Calculations on SrCaCl4 (P4/mmm) with r2SCAN meta-GGA (remark: doubtful: the cell and its end members may not have kept one structure) yield an enthalpy of mixing ΔH_mix from the Fm-3m end members SrCl2 and CaCl2 of 7.283 meV per atom.